Calculations on Y4Fe4Co12B3C (P-6m2) with r2SCAN yield a principal EFG component Vzz at the C site of -0.03 ×10²¹ V/m².